Calculated properties

When C8H17NO8 (space group P-1) is calculated with r2SCAN+rVV10, the zz component of the N electric-field-gradient tensor in its principal axis system is -2.94 ×10²¹ V/m², the asymmetry parameter of the electric field gradient at N is 0.93, the magnitude of C$_{Q}$(N) is 1.46 MHz and the highest N NQR frequency is 1.43 MHz.
We ran r2SCAN with HSE06 band edges on the iron vacancy in pyrite-type iron diselenide (remark: further charges may be stable) and found that its (+1/0) defect level above the top of the valence band is 1.32 eV, its (+1/0) defect level below the bottom of the conduction band is 0.26 eV, its (0/−1) defect level above the top of the valence band is 1.44 eV, its (0/−1) defect level below the bottom of the conduction band is 0.14 eV, its (−1/−2) defect level above the top of the valence band is 1.52 eV and its (−1/−2) defect level below the bottom of the conduction band is 0.07 eV.